Computed values

Q: What does HSE06, on the structure from r2SCAN+U, of the electrons alone, at long wavelengths give for Ca2RhVO6 in P21/c?
A: The refractive index in HSE06 is 2.753 and the birefringence in HSE06 is 0.052.